Computed values

DFT (PBE) gives Pt2NiSi6 in P-3m1 a cell volume of 139.9 Å³ and a number of formula units Z of 1.

DFT (PBEsol) predicts that Ti3Si2 in P4/mbm has a cell volume (Z = 2) of 148.3 Å³.

PET-MAD-S 1.6 (machine-learned potential) gives Re3B in Cmcm a cell volume of 198.5 Å³ and a number of atoms in the cell of 16.

r2SCAN+rVV10 predicts that NaBOTe in Cmc21 has a cell volume of 357.4 Å³, a number of atoms in the cell of 16 and a volume per atom of 22.34 Å³.

DFT (PBEsol) predicts that BaV4O6 in P4/mmm has a cell volume (Z = 1) of 118.0 Å³ and a volume per atom of 10.73 Å³.

r2SCAN meta-GGA gives RbScBr3 in P63/mmc a cell volume of 317.5 Å³, a number of formula units Z of 2 and a volume per atom of 31.75 Å³.

optB86b-vdW gives CsCd in R-3m a cell volume (hexagonal axes, Z = 6) of 646.6 Å³ and a volume per atom of 53.88 Å³.

DFT (PBE) gives Sr2Au3Sb3O8 in R32 a cell volume (hexagonal axes, Z = 3) of 756.5 Å³ and a volume per atom of 15.76 Å³.

SevenNet-l3i5 (machine-learned potential) predicts that K4Na2AsBi in P-6m2 has a cell volume of 296.4 Å³ and a number of formula units Z of 1.

r2SCAN meta-GGA predicts that CaYMn4Ge4 in P4/mmm has a cell volume of 184.8 Å³, a number of atoms in the cell of 10 and a volume per atom of 18.48 Å³.

DFT (PBEsol) predicts that Zn3Ru2OsF18 in P3 has a cell volume (24 atoms) of 309.0 Å³.

r2SCAN meta-GGA gives Os2FeAl in P-3m1 a cell volume (Z = 1) of 54.24 Å³ and a volume per atom of 13.56 Å³.